Calculated properties

Task: estimate the optB88-vdW result for TaLiTe2 (space group P6_3/mmc, no. 194).
Answer: calculated min. direct gap 0.864 eV

Q: What does DD-RSH-CAM give for rock-salt CaSe (uniaxial strain ∥ [111]: +1.5%)?
A: The calculated min. direct gap is 4.524 eV.
In experiments on unstrained CaSe (NaCl type, Fm-3m), the smallest direct gap is 4.9 eV (single crystal, 2 K, direct gap at X point).

Task: estimate the HSE12 result for Cd3MgS4 (space group P-4m2, no. 115).
Answer: calculated min. direct gap 2.891 eV

Task: estimate the DFT (PBEsol) result for Hg2Cd2MgSe5 (space group I-4m2, no. 119) (+0.8% biaxial strain parallel to (001)) (remark: doubtful: the gap is so narrow that the bands may be crossed or inverted).
Answer: calculated min. direct gap 0.097 eV

Q: What does hybrid DFT (HSE06) give for In2Al2P3Sb (space group R3m) (+2% biaxial strain in the (11-20) plane)?
A: The calculated min. direct gap is 0.823 eV, the strain energy per atom is 8.786 meV atom⁻¹ and the mean in-plane stress σ_∥ (positive = tensile) is 2.748 GPa.

Q: What does hybrid DFT (HSE06) give for rhombohedral KNbO3 (space group R3m) (+2.4% biaxial strain in the (11-20) plane, other dimensions held)?
A: The calculated min. direct gap is 4.837 eV.

Task: estimate the TASK result for Li3ClI2 (space group Imm2, no. 44).
Answer: calculated min. direct gap 6.728 eV

Q: What does GW (G₀W₀@HSE06) give for GaIn2Y2N5 (space group R-3m, no. 166)?
A: The calculated min. direct gap is 2.389 eV.